DFT results

## W2MnB2 (P4/mbm), j: 0.91, double counting: fixed, bands: r2scan, kelvin: 600
r2SCAN+DMFT at 600 K with J = 0.91 eV and a fixed double counting, paramagnetic results
energy gap from paramagnetic DMFT: 0.0 eV
largest single-axis instantaneous local moment from dynamical mean-field theory: 2.604 Bohr magnetons

## HfGeH (C2/m)
r2SCAN, Reuss's bound at 300 K results
bulk modulus in the Reuss approximation at T = 300 K from the r2SCAN meta-GGA: 109.9 GPa

## gallium(III) telluride (Cc), electrons
r2SCAN with spin–orbit coupling results
remark: The undoped crystal's own electrons and holes change the coefficient by 10 μV/K or more up to 10¹⁸ per cm³ at 900 K, and the second set's often at heavier doping and lower temperature too. Those values hang on the gap, and on giving electrons and holes the same relaxation time. r2SCAN usually makes a gap too narrow. HSE06 gives these bands a gap of 1.15 eV
S at carrier concentration 1e+18 cm⁻³ and T = 600 K: -586 μV K⁻¹
S at carrier concentration 1e+19 cm⁻³ and T = 600 K: -390 μV K⁻¹
S at carrier concentration 1e+20 cm⁻³ and T = 600 K: -213 μV K⁻¹
S at carrier concentration 1e+21 cm⁻³ and T = 600 K: -91 μV K⁻¹

## Rb2Sc2UTe6 (C2/m)
r2SCAN+rVV10 results
electron band mass: 6.90 mₑ